According to r²SCAN, orthorhombic Ge$_{2}$ON$_{2}$ (Imm2) (T/K = 300) has a cubic anharmonic force as a percentage of the harmonic force at classical thermal displacements of 13, a percentage share of four-phonon interactions in the scattering of heat-conducting phonons of 5 and a 100 × κ$_{C}$/(κ$_{P}$ + κ$_{C}$) of 0.00.

At the r²SCAN level, La2ZnPtO6 (P21/c) (at 600 K) shows a cubic anharmonic force as a percentage of the harmonic force at classical thermal displacements of 24, a percentage share of four-phonon interactions in the scattering of heat-conducting phonons of 11 and a 100 × κ$_{C}$/(κ$_{P}$ + κ$_{C}$) of 26.

At the r²SCAN level, Cs2SnGe3O9 (P63/m) (at 300 K) shows a cubic anharmonic force as a percentage of the harmonic force at classical thermal displacements of 16, a percentage share of four-phonon interactions in the scattering of heat-conducting phonons of 21 and a 100 × κ$_{C}$/(κ$_{P}$ + κ$_{C}$) of 23.

At the r2SCAN+rVV10 level, orthorhombic PS$_{2}$F (Pnna) (T/K = 300) shows a cubic anharmonic force as a percentage of the harmonic force at classical thermal displacements of 14, a percentage share of four-phonon interactions in the scattering of heat-conducting phonons of 26 and a 100 × κ$_{C}$/(κ$_{P}$ + κ$_{C}$) of 8.

According to r²SCAN, monoclinic NaLa$_{2}$OsO$_{6}$ (P2$_{1}$/c) (T/K = 600) has a cubic anharmonic force as a percentage of the harmonic force at classical thermal displacements of 23, a percentage share of four-phonon interactions in the scattering of heat-conducting phonons of 11 and a 100 × κ$_{C}$/(κ$_{P}$ + κ$_{C}$) of 25.

At the r2SCAN+U level, MgMnTeO6 (P-31c) (at 300 K) shows a cubic anharmonic force as a percentage of the harmonic force at classical thermal displacements of 12, a percentage share of four-phonon interactions in the scattering of heat-conducting phonons of 4 and a 100 × κ$_{C}$/(κ$_{P}$ + κ$_{C}$) of 2.

According to r²SCAN, orthorhombic BaCr$_{2}$S$_{4}$ (Pmmn) (T/K = 600) has a cubic anharmonic force as a percentage of the harmonic force at classical thermal displacements of 23, a percentage share of four-phonon interactions in the scattering of heat-conducting phonons of 8 and a 100 × κ$_{C}$/(κ$_{P}$ + κ$_{C}$) of 9.

According to r2SCAN+rVV10, hexagonal CsNdS$_{2}$ (P6$_{3}$/mmc) (T/K = 600) has a cubic anharmonic force as a percentage of the harmonic force at classical thermal displacements of 29, a percentage share of four-phonon interactions in the scattering of heat-conducting phonons of 15 and a 100 × κ$_{C}$/(κ$_{P}$ + κ$_{C}$) of 6.